Within hybrid DFT (HSE06), ScNiAs [Pnma] is found to have a calculated Eg of 0.00 eV.
Within r2SCAN+rVV10, AuAlSe2 [Ibam] (temp. 600 K) is found to have a lattice contribution to the thermal conductivity of 1.8 W/m-K, a kL (no isotope scattering) of 1.8 W/m-K, a lattice thermal conductivity including grain-boundary scattering (100 nm grains) of 1.4 W/m-K, a lattice thermal diffusivity (D_lat) of 1.0 mm²/s, a CV per unit volume of 1.69 MJ/(m³ K) and a heat-capacity-weighted anharmonic linewidth-to-frequency ratio in percent of 5.3.
Within DFT (r2SCAN), non-crystalline B2O3–Al2O3–P2O5–SiO2 (29.3 mol% B2O3, 21.6 mol% Al2O3, 21.6 mol% P2O5, 27.6 mol% SiO2) (remark: a learned potential made the glass) is found to have a static relative permittivity of 4.077.
A neutral platinum vacancy defect (Vac_Pt) in Ti3Pt5 [Ibam] (8g site at (0, 0.24, 0.25), under Pt-rich conditions) was studied in DFT (r2SCAN), where its ΔEf without atomic relaxation equals 2.69 eV and its total magnetic moment change ΔM equals 0.0 Bohr magnetons.
BaMnGa3 [Pm-3m] was studied in DFT (r2SCAN), where its wavelength at the reflectance minimum equals 600 nm and its minimum reflectance of the dip equals 44 %.
I41/amd YPO4(100) on P63/mmc MoSe2(0001) was studied in r2SCAN+rVV10 with HSE06 band edges, where its Ev(YPO4) - Ev(MoSe2) equals -3.47 eV and its Ec(YPO4) - Ec(MoSe2) equals 3.00 eV.
LaMnF5 [C2/c] was studied in r2SCAN+U shifted to the HSE06 gap, where its refractive index for 589 nm light polarised parallel to the b-axis equals 1.47, its n (E ∥ c, λ = 589 nm) equals 1.47 and its refractive index at 589 nm normal to the bc plane equals 1.50.
La2V2N5 [C2/m] was studied in DFT (r2SCAN), where its V/N equals 13.5 Å³ per atom.